With r2SCAN meta-GGA, we obtain for Al7 Hf2 Na1 Si1 in P4/nmm a volume of the conventional unit cell (Z = 2) of 390.1 Å³ and a volume per atom of 17.73 Å³.

With vdW-DF3-opt1, we obtain for Cu1 Pt1 Zn4 in C2/m a volume of the conventional unit cell (12 atoms) of 161.0 Å³.

With DFT-LDA, we obtain for Al4 As2 Ga1 N3 in R3m a volume of the conventional unit cell (hexagonal axes) of 421.3 Å³ and a number of atoms in the cell of 30.

With DFT (PBE), we obtain for Ag6InSi in P4/mmm a volume of the conventional unit cell of 145.3 Å³ and a number of atoms in the cell of 8.